{"compound": "ordered TiGe0.25Si0.75", "space_group": "P21/m, monoclinic", "system": "inner-shell 3d electrons of Ge atoms, reference: germanium, in space group 227", "method": "r2SCAN", "electron binding energy with the Fermi level taken as zero [eV]": 28.70, "binding energy shift ΔE_B [eV]": -0.66, "initial-state contribution to the core-level shift [eV]": -0.43, "final-state part of the XPS binding energy shift [eV]": -0.23}
{"compound": "intermetallic CrCo", "space_group": "Cm, monoclinic", "method": "r2SCAN", "ρλ product along the least favorable axis [×10⁻¹⁶ Ω m²]": 14.9, "degree of transport spin polarisation [%]": -10}
{"compound": "intermetallic CrAg3Au12", "space_group": "P4/mmm, tetragonal", "method": "r2SCAN", "ρλ product along the least favorable axis [×10⁻¹⁶ Ω m²]": 12.2, "degree of transport spin polarisation [%]": 0.0}
{"compound": "KLi2LaP2 (potassium lithium lanthanum phosphide)", "space_group": "P-3m1, trigonal", "method": "r2SCAN", "V/N [A^3/atom]": 23.2}
{"compound": "Ti3Mn", "space_group": "Immm", "system": "at 1.5 GPa", "method": "r2SCAN", "V/N [A^3/atom]": 15.0}
{"compound": "Li2Ag2MgCl6 (lithium silver magnesium chloride)", "space_group": "C2/m, monoclinic", "method": "r²SCAN shifted to the HSE06 gap", "refractive index along the b axis at 589 nm": 1.81, "RI at 589 nm (vibration direction 6° from a)": 1.81, "principal refractive index at 589 nm (axis nearly normal to the ab plane)": 1.85}
{"compound": "GdIO4W", "space_group": "C2/m, monoclinic", "method": "r2SCAN", "O 2p electron count per atom (filled states)": 4.8, "mean energy of the filled oxygen 2p states measured from the valence band edge [eV]": -5.21, "I 5p electron count per atom (filled states)": 5.4, "mean energy of the filled iodine 5p states measured from the valence band edge [eV]": -1.98}
{"compound": "intermetallic LaY6Al2", "space_group": "C2/m, monoclinic", "method": "r2SCAN", "magnetic moment [μB per atom]": 0.00}
{"compound": "SrBiO3 (strontium bismuth oxide)", "space_group": "R-3, rhombohedral", "method": "r2SCAN", "electric field gradient V_zz at O [×10²¹ V/m²]": 9.62, "asymmetry parameter of the electric field gradient at O": 0.27, "absolute value of eQV_zz/h at the oxygen nucleus [MHz]": 5.96, "highest O NQR frequency [MHz]": 1.76}
{"compound": "ordered LaGa0.25Al0.75", "space_group": "Pmm2, orthorhombic", "method": "r2SCAN", "bulk modulus [GPa]": 44}
{"compound": "intermetallic Zr2FeIr9", "space_group": "P4/mmm, tetragonal", "method": "r2SCAN", "remark": "metallic, and in good metals electrons carry most of the heat", "K/G": 1.87, "longitudinal speed of sound [km/s]": 5.26, "shear wave velocity [km/s]": 2.94, "mean sound speed [km/s]": 3.27, "Θ_D [K]": 396, "minimum lattice contribution to the thermal conductivity [W/m·K]": 1.0}
{"compound": "ISe4Tc3", "space_group": "P21/c, monoclinic", "method": "r²SCAN+rVV10 with HSE06 band edges", "p-type Fermi-level pinning energy relative to the valence band maximum [eV]": -0.57, "E_C − E_F at the n-type dopability limit [eV]": -1.07}
{"compound": "intermetallic HoGa2", "space_group": "Fd-3m, cubic", "system": "in the HoAl2 lattice", "method": "r2SCAN", "remark": "doubtful: the cells may be in different spin or electronic states, so their differences needn't come from the stated change", "magnetic moment [μB per atom]": 1.23}
{"compound": "Gd3Y13O24", "space_group": "C2", "method": "r2SCAN", "average Bader volume of Gd [Å³]": 15.2, "average Bader volume of Y [Å³]": 13.0, "average Bader volume of O [Å³]": 16.2}
{"compound": "BaNiGa3", "space_group": "Cmcm", "method": "r2SCAN", "CIE 1976 lightness": 79, "CIELAB red-green coordinate a*": 3, "b* value": 7, "chroma in the CIE L*a*b* colour space": 8}
{"compound": "Ba3In2As4 (barium indium arsenide)", "space_group": "C2/m, monoclinic", "system": "evaluated at temperature T = 300 K", "method": "r²SCAN+rVV10", "phonon frequency below which 50% of the heat is carried for a grain size of 100 nm [cm-1]": 44, "phonon frequency below which 90% of the heat is carried for a grain size of 100 nm [cm-1]": 101}
{"compound": "intermetallic Sr2Au3Al4Sn", "space_group": "P-4m2, tetragonal", "method": "r2SCAN", "modulus of rigidity (G) [GPa]": 31.4, "E-modulus [GPa]": 82.9, "lateral contraction ratio ν": 0.32, "crystallographic density D_x [g cm⁻³]": 7.52, "modulus of hydrostatic compression [GPa]": 76.5, "universal anisotropy index A^U": 0.21}
{"compound": "La4Zn7Ge6", "space_group": "C2/m", "method": "r2SCAN", "Ge 4s electron count per atom (filled states)": 1.5, "occupied Ge 4s band centre relative to E_F [eV]": -8.68, "Ge 4p electron count per atom (filled states)": 3.5, "occupied Ge 4p band centre relative to E_F [eV]": -2.66}
{"compound": "BiC2Zr3", "space_group": "P63/mmc, hexagonal", "method": "r2SCAN", "orbital-resolved DOS at E_F for Zr 4d (eV⁻¹ per Zr atom)": 0.43, "orbital-resolved DOS at E_F for C 2p (eV⁻¹ per C atom)": 0.063, "orbital-resolved DOS at E_F for Bi 6s (eV⁻¹ per Bi atom)": 0.022, "orbital-resolved DOS at E_F for Bi 6p (eV⁻¹ per Bi atom)": 0.41}
{"compound": "O8SiZr3", "space_group": "I-42m, tetragonal", "system": "Si(Zr) center, 4d (0, 0.5, 0.25), growth limit minimizing the defect's ΔH_f", "method": "r²SCAN with HSE06 band edges", "defect formation energy at mid-gap [eV]": 1.44}
{"compound": "Ni3ZnB2 (nickel zinc boride)", "space_group": "C2/m, monoclinic", "method": "r2SCAN", "modulus of rigidity (G) [GPa]": 94, "E-modulus [GPa]": 247}
{"compound": "ordered AgTe0.5SeS0.5", "space_group": "Cc, monoclinic", "method": "r²SCAN+rVV10", "hole effective mass along b [mₑ]": 0.30, "hole effective mass m_h* at 13° to the [101] axis [mₑ]": 0.94, "hole effective mass m_h* at 9° to the [10−1] axis [mₑ]": 1.3}
{"compound": "KPbYBr6", "space_group": "P-31c", "method": "r²SCAN+rVV10", "energy offset between the first and second valence bands [eV]": 0.00}
{"compound": "intermetallic MgIn15Bi4", "space_group": "P4/mmm, tetragonal", "method": "r²SCAN+rVV10", "ρλ product along the least favorable axis [×10⁻¹⁶ Ω m²]": 23.5}
{"compound": "S2Se6Sn3Ta", "space_group": "P3m1, trigonal", "system": "Se(Sn)^0 center (site 3 of 3), 48-atom supercell", "method": "r²SCAN+D3(BJ)", "density of states N(E) averaged over approximately E_F ± 0.4 eV [states/eV per atom]": 0.202}
{"compound": "ordered Ba0.5Sr0.5CdZn", "space_group": "P-3m1, trigonal", "system": "in the BaSrAg2Zn2 lattice", "method": "r2SCAN", "directionally averaged bare plasma frequency [eV]": 4.819, "Drude plasma frequency for light polarized in the basal plane [eV]": 5.424, "ω_p ∥ c [eV]": 3.291, "direction-averaged ρλ [10⁻¹⁶ Ω m²]": 13.89, "ρλ figure of merit for basal-plane transport [10⁻¹⁶ Ω m²]": 10.91, "ρλ along the c-axis [10⁻¹⁶ Ω m²]": 30.67}
{"compound": "PbYCuSe3 (lead yttrium copper selenide)", "space_group": "Cmcm, orthorhombic", "method": "r2SCAN", "absolute value of eQV_zz/h at the copper nucleus [MHz]": 6.23, "highest Cu NQR frequency [MHz]": 3.25}
{"compound": "BaZn2Ge2 (barium zinc germanide)", "space_group": "Fmmm, orthorhombic", "method": "HSE12s", "theoretical band gap [eV]": 0.00}
{"compound": "Y6WO12 (yttrium tungsten oxide)", "space_group": "R-3, rhombohedral", "method": "r2SCAN", "crystallographic density D_x [g cm⁻³]": 5.89, "formation energy with respect to competing phases [meV atom⁻¹]": -9, "cohesive energy per atom [eV/atom]": 7.14, "measured": "Y6WO12 (Fm-3m): density = 6000 kg/m³, or 6 g/cm³"}
{"compound": "HfP2Se6", "space_group": "R3", "method": "r²SCAN+rVV10 shifted to the HSE06 gap", "long-wavelength refractive index": 2.75, "optical dielectric constant": 7.57, "index of refraction at 589 nm": 3.11, "double refraction at long wavelengths": 0.352, "birefringence (λ = 589 nm)": 0.473, "E_onset (direct absorption, α = 1/μm) [eV]": 2.45}
{"compound": "Ba6P2Br3Cl", "space_group": "C2/m", "method": "r²SCAN+rVV10", "N(E_F) [per eV per atom]": 0.36}
{"compound": "intermetallic Ta5Pd", "space_group": "Cmmm, orthorhombic", "method": "r2SCAN", "remark": "metallic, and in good metals electrons carry most of the heat", "K/G": 3.20, "longitudinal speed of sound [km/s]": 4.28, "shear wave velocity [km/s]": 2.01, "mean sound speed [km/s]": 2.26, "Θ_D [K]": 260, "minimum lattice contribution to the thermal conductivity [W/m·K]": 0.69}